Computed values

| compound | space group | method | result |
|---|---|---|---|
| Sr2LaPtO6 | P21/c | r2SCAN meta-GGA | average Bader volume of Sr 17.0 Å3; average Bader volume of La 17.8 Å3; average Bader volume of Pt 11.8 Å3; average Bader volume of O 14.1 Å3 |
| Sr5O4 | I4/m | r2SCAN meta-GGA | average Bader volume of Sr 19.4 Å3; average Bader volume of O 18.1 Å3 |
| LaAu4Ge | Cmcm | r2SCAN meta-GGA | average Bader volume of La 20.6 Å3; average Bader volume of Au 21.9 Å3; average Bader volume of Ge 15.9 Å3 |
| La3GaTe6 | Cmc2_1 | r²SCAN+rVV10 | average Bader volume of La 23.9 Å3; average Bader volume of Ga 18.5 Å3; average Bader volume of Te 44.5 Å3 |